| Crystal | Symmetry | Theory | Result |
|---|---|---|---|
| CaY2Te4 | Cmcm, #63 | r2SCAN+rVV10 | mean Bader charge (Ca) 1.50 e; mean Bader charge (Y) 1.87 e; mean Bader charge (Te) -1.31 e |
| SrCeI4 | C2/c | r2SCAN+U | mean Bader charge (Sr) 1.58 e; mean Bader charge (Ce) 1.42 e; mean Bader charge (I) -0.75 e |
| Ca3Pt7Cu2 | R-3m | r2SCAN | mean Bader charge (Ca) 1.45 e; mean Bader charge (Pt) -0.67 e; mean Bader charge (Cu) 0.18 e |
| RbLaSiS4 | Pnma, #62 | r2SCAN+rVV10 | mean Bader charge (Rb) 0.85 e; mean Bader charge (La) 1.95 e; mean Bader charge (Si) 2.70 e; mean Bader charge (S) -1.38 e |
| SrNF | C2/m, #12 | r2SCAN | mean Bader charge (Sr) 1.63 e; mean Bader charge (N) -0.76 e; mean Bader charge (F) -0.87 e |
| TlCuHfSe3 | Cmcm | r2SCAN | mean Bader charge (Tl) 0.64 e; mean Bader charge (Cu) 0.33 e; mean Bader charge (Hf) 2.08 e; mean Bader charge (Se) -1.02 e |
| LiSrPuCl6 | P-31c, #163 | r2SCAN+U | mean Bader charge (Li) 0.92 e; mean Bader charge (Sr) 1.66 e; mean Bader charge (Pu) 2.08 e; mean Bader charge (Cl) -0.78 e |
| BaCo3(P2O7)2 | P2_1/c, #14 | r2SCAN+U | mean Bader charge (Ba) 1.71 e; mean Bader charge (Co) 1.49 e; mean Bader charge (P) 3.87 e; mean Bader charge (O) -1.55 e |
| C7H8N2OS | P21/c | r2SCAN+rVV10 | mean Bader charge (C) 0.43 e; mean Bader charge (H) 0.08 e; mean Bader charge (O) -1.19 e; mean Bader charge (N) -1.27 e; mean Bader charge (S) 0.10 e |
| Mg4Cu3Ag | P4/mmm | r2SCAN | mean Bader charge (Mg) 1.55 e; mean Bader charge (Cu) -1.52 e; mean Bader charge (Ag) -1.65 e |
| FeV(PO4)2 | P1, #1 | r2SCAN+U | mean Bader charge (Fe) 2.04 e; mean Bader charge (V) 2.07 e; mean Bader charge (P) 3.90 e; mean Bader charge (O) -1.49 e |
| MnAuAl | P4/mmm, #123 | r2SCAN | mean Bader charge (Mn) 0.19 e; mean Bader charge (Au) -1.35 e; mean Bader charge (Al) 1.16 e |
| Eu3Sb5O12 | I-43m, #217 | r2SCAN | mean Bader charge (Eu) 2.13 e; mean Bader charge (Sb) 1.90 e; mean Bader charge (O) -1.33 e |
| Sr2Au3Ga5 | Ibam, #72 | r2SCAN | mean Bader charge (Sr) 1.42 e; mean Bader charge (Au) -1.13 e; mean Bader charge (Ga) 0.11 e |
| KEuVSe4 | P2_1/m, #11 | r2SCAN+rVV10 | mean Bader charge (K) 0.83 e; mean Bader charge (Eu) 1.54 e; mean Bader charge (V) 1.41 e; mean Bader charge (Se) -0.95 e |
| Mn4Zn5Ga2 | P2/m, #10 | r2SCAN | mean Bader charge (Mn) 0.43 e; mean Bader charge (Zn) -0.20 e; mean Bader charge (Ga) -0.38 e |